At the r2SCAN+rVV10 level, Ba₂SnS₄ (space group P2₁/c) shows a nearest neighbours (Sn–S) of 2.37 Å and a nearest neighbours (Ba–S) of 3.07 Å. According to r2SCAN meta-GGA, Y₃Co₃Zn (space group Cmcm) has a bulk modulus of 83 GPa. At the r2SCAN meta-GGA level, Hf₃GeN₂ (space group P6₃/mmc) shows a percent change of axes for 1 percent of volume (a) of 0.33 and a percent change of axes for 1 percent of volume (c) of 0.34. At the HSE06 hybrid DFT level, Cu2ZnSiTe3S (space group Cm) shows a theoretical least direct gap of 1.31 eV, a theoretical band gap with spin-orbit coupling of 1.10 eV, a density of 5.38 g/cm³ and an energy above competing phases of 34 meV/atom. At the r2SCAN + spin-orbit coupling level, SrP₃ (space group C2/m) (remark: The undoped crystal's own electrons and holes change the coefficient by 10 μV/K or more up to 10¹⁹ per cm³ at 300 K, up to 10²⁰ at 600 K and up to 10²⁰ at 900 K, and the second set's often at heavier doping and lower temperature too. Those values hang on the gap, and on giving electrons and holes the same relaxation time. r2SCAN can close a real gap. HSE06 gives these bands a gap of 0.31 eV) shows a undoped Seebeck coefficient (300 K) of 36 μV/K, a undoped Seebeck coefficient (600 K) of 28 μV/K and a undoped Seebeck coefficient (900 K) of 6 μV/K. According to HLE17, Pb3SiGe4 (space group R3m) has a density of states within about 0.2 eV of the Fermi level of 0.293 states/eV per atom. At the vdW-DF2 level, Cs3SO4Cl (space group P-43m) shows a formation energy of -1.97 eV/atom. According to r2SCAN meta-GGA, PdGaSn (space group F-43m) has a bulk modulus of 96 GPa. At the r2SCAN meta-GGA level, a crystalline MoTa gate on amorphous ZrO₂, interfacial oxygen 2 nm⁻² (remark: a learned potential made the glass) shows a work function of the parted electrode of 4.843 eV and a unrelaxed work of separation of 3.290 J/m². According to r2SCAN meta-GGA, RbY(TeO₃)₂ (space group Pnma) has an energy above hull of 0.0 meV/atom, a cohesive energy of 4.68 eV/atom, a density of 4.80 g/cm³ and a formation energy with spin-orbit coupling of -2.027 eV/atom. According to r2SCAN meta-GGA, Ac₂GaSi (space group P2₁/m) has a states at Fermi level with spin-orbit coupling of 0.45 per eV per atom. According to r2SCAN+U+rVV10, MgV₂Cl₆ (space group C2/m) has a volume of 21.7 Å³/atom. According to r2SCAN+U, Ca₂Mn₂O₅ (space group Pbam) has a gap slope with pressure of 15.3 meV/GPa, a theoretical gap slope with log volume of -1.83 eV, a theoretical least direct gap slope with log volume of -1.97 eV, a log moment slope with log volume of 0.23 and a hydrostatic bulk modulus of 119 GPa. According to B3LYP, Mg3Hg5S7Se (space group P3m1) has a theoretical band gap of 0.90 eV. According to r2SCAN meta-GGA, Y2Sc3Si4 (space group P21/c) has a field gradient Vzz (Y) of 3.75 ×10²¹ V/m² and a field gradient's asymmetry (Y) of 0.39. According to r2SCAN+rVV10, Y₂ScSe₄ (space group Imma) has an interband ε2 (3 eV) of 5.3 and an interband ε2 (5 eV) of 7.1. According to r2SCAN+rVV10, hexagonal CrSb(10-10) covered by tetragonal NbAs(001) has a shortest distance across of 2.78 Å. At the HSE06 + spin-orbit coupling level, free carriers (electrons) in CaTi₂O₅ (space group C2) shows a Seebeck coefficient at 300 K (doping 1e+18 per cm³) of -520 μV/K, a Seebeck coefficient at 300 K (doping 1e+19 per cm³) of -324 μV/K, a Seebeck coefficient at 300 K (doping 1e+20 per cm³) of -146 μV/K and a Seebeck coefficient at 300 K (doping 1e+21 per cm³) of -42 μV/K. At the r2SCAN meta-GGA level, VNiPd (space group Imm2) shows a mean Bader charge (V) of 1.12 e, a mean Bader charge (Ni) of -0.38 e and a mean Bader charge (Pd) of -0.74 e. At the HISS level, SmMn₂Ga₂ (space group I4/mmm) (remark: not the ground state) shows a theoretical band gap of 0.00 eV. According to r2SCAN meta-GGA, the (301) BiMg₂VO₆ surface (space group Pnma) (top layer a half-occupied layer of O, then a half-occupied layer of O and Mg, from the bulk band edges) has a surface ionization energy of 6.74 eV. According to r2SCAN meta-GGA, Zr₂Ag₂Al (space group Cmmm) has a resistivity times mean free path along worst axis of 43.7 ×10⁻¹⁶ Ω m². According to r2SCAN meta-GGA, RhSi (space group P2₁/c) has a field gradient Vzz (Rh) of 4.56 ×10²¹ V/m², a field gradient's asymmetry (Rh) of 0.95, a field gradient Vzz (Si) of -2.97 ×10²¹ V/m² and a field gradient's asymmetry (Si) of 0.86. At the r2SCAN meta-GGA level, Ca₂Zn₃GaGe₄ (space group P-4m2) (remark: elastically unstable) shows a density of 5.39 g/cm³.